DFT results

1. Zn$_2$Cd$_2$S$_3$Se (No. 160): PET-OMAD-S (machine-learned potential) cell volume (hexagonal axes) 545.3 Å³, number of atoms in the cell 24, volume per atom 22.72 Å³